VB in Pnma; PET-OMat-S (machine-learned potential); cell volume (Z = 4): 73.11 Å³
wurtzite GaN in P63mc; Tersoff (force field); cell volume: 45.52 Å³; number of formula units Z: 2